Computed values

| Formula | Method | Remark | Change in surface stress (Δf) [N/m] |
|---|---|---|---|
| −1% strained Si-terminated 3C-SiC(111) surface functionalized with ⅔ CN and ⅓ Sb | GGA-PBEsol | counted from the hydrogen-terminated face | -5.36 |